Calculated properties

| formula | space group | theory | remark | result |
|---|---|---|---|---|
| CsTbHgSe3 | #63 | r²SCAN+rVV10 | 4f levels left out | calculated lowest direct bandgap 1.81 eV; calculated band gap in the presence of spin-orbit coupling 1.71 eV; calculated spin-orbit-corrected direct band-gap energy 1.71 eV |
| AgBiMgCl6 | #163 | r²SCAN+rVV10 | - | calculated lowest direct bandgap 3.45 eV; calculated band gap in the presence of spin-orbit coupling 2.66 eV |
| YAl3O6 | C2/c | HSE06 | - | calculated lowest direct bandgap 6.54 eV |
| MoSeS | #164 | HSE06 | - | calculated lowest direct bandgap 1.96 eV |